DFT results

## triclinic Li2Ca9PbNi4Si8O32 (space group P1)
r²SCAN results
conventional cell volume (Z = 1): 693.3 Å³

## rhombohedral TlBiS2 (thallium bismuth sulfide) (space group R-3m)
PBEsol results
conventional cell volume (hexagonal axes, 12 atoms): 312.4 Å³

## HgSe (space group P63/mmc)
PBEsol results
conventional cell volume (Z = 2): 111.6 Å³

## Hf3NbN4 (space group C2/c)
PET-OMat-S (machine-learned potential) results
conventional cell volume: 368.8 Å³
number of atoms in the cell: 32